{"compound": "amorphous In12Ge8Te80", "method": "r2SCAN with HSE06's shift", "remark": "a learned potential made the glass", "optical constant n at 1550 nm": 4.601}
{"compound": "ZrFe6Ge6", "space_group": "P6/mmm", "method": "DFT-r2SCAN", "spectral position of the reflectivity minimum [nm]": 460, "reflectivity at the dip wavelength [%]": 47}
{"compound": "amorphous Hf0.9Al0.1O1.95 on GaN", "method": "r2SCAN with hybrid band edges", "remark": "a learned potential made the glass; this method failed a lab check: barrier for electrons", "electron barrier height [eV]": 1.866}
{"compound": "BaAg2GeSe3S", "space_group": "Cm", "method": "DFT-r2SCAN", "cell length a [angstrom]": 8.356, "lattice parameter b [angstrom]": 10.04, "cell length c [angstrom]": 6.469, "density [g/cc]": 5.528, "average distance from each atom to its closest neighbor [angstrom]": 2.508, "interaxial angle β in the conventional cell [deg]": 129.7}
{"compound": "C4H12N4O6", "space_group": "C2/c", "method": "r2SCAN+rVV10", "me* [m0]": 5.40}
{"compound": "Hf6C5N", "space_group": "C2/m", "method": "DFT-PBEsol", "density [g/cc]": 13.09, "E_hull (compound itself excluded from the hull) [meV/atom]": -3, "electronic density of states at the Fermi level N(EF) [per eV per atom]": 0.16}
{"compound": "SrLa4ON4", "space_group": "I4/m", "method": "DFT-r2SCAN", "shortest La–N bond length [angstrom]": 2.51, "shortest Sr–O bond length [angstrom]": 2.63}
{"compound": "SmNiSi2", "space_group": "Cmcm", "method": "DFT-r2SCAN", "superconducting gap parameter Δ without local 4f moments [meV]": 0.044, "London penetration depth λL without 4f magnetic moments [nm]": 49, "ξ (no 4f moments) [nm]": 2100, "γ (with electron-phonon mass enhancement) [mJ/(K² mol of formula units)]": 5.0, "spin-summed density of states at the Fermi energy [per eV per atom]": 0.38, "ωp [eV]": 4.7}
{"compound": "NbPd2Pt9", "space_group": "P4/mmm", "method": "DFT-r2SCAN", "bare intraband plasma frequency ħω_p [eV]": 4.30, "lowest unscreened intraband plasma energy over electric-field directions [eV]": 3.59, "Q_LSP (−ε′/ε″) at 633 nm": 0.59, "αs (opaque sample) [%]": 27, "luminous transmittance of a 10 nm thick film [%]": 17, "width of the hyperbolic region [eV]": 0.00}
{"compound": "Ba2BSe4", "space_group": "P21/m", "method": "r2SCAN+rVV10", "shortest B–Se bond length [angstrom]": 2.05, "shortest Ba–Se bond length [angstrom]": 3.19}
{"compound": "Ge7Sn–amorphous Si0.1Hf0.9O2 interface", "method": "r2SCAN with hybrid band edges", "remark": "a learned potential made the glass; this method failed its lab check", "electron barrier height [eV]": 3.35, "hole barrier height [eV]": 3.111}
{"compound": "Mg2RhSi", "space_group": "P63/mmc", "method": "DFT-r2SCAN", "mean atomic volume [Å^3/atom]": 16.6}
{"compound": "sinoite (Si2ON2)", "system": "Al_Si defect", "method": "DD-RSH-CAM", "remark": "further charges may be stable", "(0/−1) level relative to the valence band maximum [eV]": 1.91, "(0/−1) level's depth below the conduction band minimum [eV]": 6.22}
{"compound": "YPtSb", "space_group": "F-43m", "method": "DFT-r2SCAN", "formation energy from the elements [eV/atom]": -1.36}
{"compound": "LaIr", "space_group": "Cmcm", "method": "DFT-r2SCAN", "volume-specific absorption cross-section σ_abs/V of a small sphere in H₂O (400–700 nm) [μm²/μm³]": 11, "volume-specific absorption cross-section σ_abs/V of a small sphere in H₂O (700–1350 nm) [μm²/μm³]": 2.8}
{"compound": "Mg4Se3S", "space_group": "Pmn21", "system": "F_Se defect, site 4b at 0.25 0.33 0.12", "method": "r2SCAN+rVV10 with HSE06 band edges", "(+1/0) level relative to the valence band maximum [eV]": 2.99, "(+1/0) level's depth below the conduction band minimum [eV]": 0.87, "(0/−1) level relative to the valence band maximum [eV]": 3.37, "(0/−1) level's depth below the conduction band minimum [eV]": 0.49}
{"compound": "LiBaBO3", "space_group": "P21/c", "method": "r2SCAN shifted to the HSE06 gap", "optical absorption edge at 1 μm⁻¹ (direct transitions only) [eV]": 6.92, "calculated absorption edge offset above Eg [eV]": 0.77, "optical absorption edge at 10 μm⁻¹ (direct transitions only) [eV]": 7.52, "α_direct at λ = 589 nm [per μm]": 0.00, "ideal solar cell efficiency for a 0.5 μm thick absorber with direct absorption only [%]": 0.0}
{"compound": "Co7Ir", "space_group": "Fm-3m", "method": "DFT-r2SCAN", "net magnetization [Bohr magnetons per atom]": 1.78}
{"compound": "Zn5Al2S8", "space_group": "I-4m2", "system": "at 600 K", "method": "DFT-r2SCAN", "median mean free path of heat-carrying phonons [nm]": 77, "median phonon group velocity (heat-carrying modes) [km/s]": 3.0, "median lifetime of heat-carrying phonons [ps]": 22}
{"compound": "SrB2C2", "space_group": "I4/mcm", "method": "HSE06 + spin-orbit coupling", "intrinsic carrier concentration at 600 K [per cm³]": 2.9e+16, "intrinsic carrier concentration at 900 K [per cm³]": 8.7e+17}
{"compound": "Ga3AlN2As2", "space_group": "R3m", "method": "PET-OMat-S (machine-learned potential)", "lowest ω_opt(Γ) (< 0 if imaginary) [cm^-1]": 52.39}
{"compound": "kyawthuite (SbBiO4)", "method": "DFT-r2SCAN", "lowest ω_opt(Γ) (< 0 if imaginary) [cm^-1]": 76.93}
{"compound": "half-Heusler NbCoSb", "method": "r2SCAN+rVV10", "highest magnetic moment on any atom [μ_B]": 0.62, "μ0M [T]": 0.22, "magnitude of the spin polarization at the Fermi level [%]": 90, "energy by which FM order is favored over the best competing order [meV per magnetic atom]": 18}
{"compound": "Y3Pd2Au3", "space_group": "P-62m", "method": "DFT-r2SCAN", "width of the hyperbolic region [eV]": 0.00, "mean interband ε″ (800–2500 nm)": 35}
{"compound": "AlTaO4", "space_group": "Cmmm", "method": "DFT-r2SCAN", "hole effective mass along [010] [m0]": 1.6, "hole effective mass along [100] [m0]": 1.7, "hole effective mass along c [m0]": 1.8}
{"compound": "Y2SbO2", "space_group": "I4/mmm", "method": "DFT-r2SCAN", "elastic stiffness C11 [GPa]": 148, "elastic stiffness C12 [GPa]": 75.6, "elastic stiffness C13 [GPa]": 38.2, "elastic stiffness C33 [GPa]": 129, "elastic stiffness C44 [GPa]": 22.2, "elastic stiffness C66 [GPa]": 63.1}
{"compound": "KDySiS4", "space_group": "P21", "method": "DFT-r2SCAN", "mean atomic volume [Å^3/atom]": 24.8}
{"compound": "UI2F", "space_group": "R3m", "method": "r2SCAN+rVV10", "μ0M [T]": 0.29}
{"compound": "NaMn(SO4)2", "space_group": "P-1", "method": "DFT-HSE06", "magnitude of the largest Mn magnetic moment within atomic spheres [μ_B]": 3.35}
{"compound": "ZnMnPa2O8", "space_group": "C2", "method": "r2SCAN shifted to the HSE06 gap", "static refractive index n(0)": 2.39, "high-frequency dielectric constant": 5.69, "real refractive index (589 nm)": 2.51, "long-wavelength Δn": 0.087, "optical anisotropy Δn (589 nm)": 0.095, "Abbe number (νd)": 14}
{"compound": "VNiRuGe", "space_group": "I-4m2", "method": "DFT-r2SCAN", "net magnetization [Bohr magnetons per atom]": 0.24}
{"compound": "Au8Zn2Mg", "space_group": "C2/m", "method": "DFT-r2SCAN", "mean atomic volume [Å^3/atom]": 16.8}